First-principles data

Compound	Space group	Functional	Remark	ΔH_mix relative to Ti2Nb4Ni9 (Cm) and Zr4Ti2Ni9 (Cm) [meV per atom]
ZrTi2Nb3Ni9	P1	HSE06	doubtful: it includes the strain energy of another functional's geometry	8.241